DFT results

With r2SCAN, we obtain for AlAu2Mg in Fm-3m a net spin moment of 0.0 μB per atom.
With r2SCAN, we obtain for CFe2SiTb in C2/c (remark: 4f moments left out) a net spin moment of 0.0 μB per atom.